At the SOGGA level, orthorhombic Pt₄AuCuSn₂ intermetallic (space group Amm2) shows a volume of the conventional unit cell of 254.7 Å³, a number of atoms in the cell of 16 and a volume per atom of 15.92 Å³.
At the PET-OMAD-S+D3(BJ) (machine-learned potential) level, ZrCl4 (space group P2/c) shows a unit cell volume (10 atoms) of 256.1 Å³.
According to r²SCAN+rVV10, triclinic sodium thallium niobium bromide (Na₂TlNbBr₈) (space group P1̄) has a volume of the conventional unit cell (12 atoms) of 355.1 Å³.
According to MACE-MPA-0 (machine-learned potential), cubic AgCu₂In intermetallic (space group F4̄3m) has a unit cell volume (16 atoms) of 256.2 Å³.